First-principles data

Crystal; Space group; Theory; Remark; Result
Al7BSb4As4; Pm; PBEsol; -; cell volume (Z = 1) 396.7 Å³
AsGa2P; P3m1; MACE-MPA-0 (machine-learned potential); -; "cell volume 89.19 Å³; number of formula units Z 1"
IrTe2; P-3m1; PBE+D3(BJ); -; cell volume (Z = 1) 71.09 Å³
As2S2SiZn3; P-4m2; r2SCAN; -; cell volume (Z = 1) 164.2 Å³
AlInPSb; P3m1; r2SCAN; -; "cell volume 110.0 Å³; number of formula units Z 1"
GaO6Pr3; Cmc21; r2SCAN+rVV10; -; "cell volume (40 atoms) 607.6 Å³; volume per atom 15.19 Å³"
Fe4P12Zr; Im-3; r2SCAN; -; cell volume (Z = 2) 460.0 Å³
Sn2SSeTe2; Pm; rVV10; doubtful: it relaxed to a cell whose proportions differ from the given one's by over 8%; "cell volume 172.4 Å³; number of formula units Z 1; volume per atom 28.73 Å³"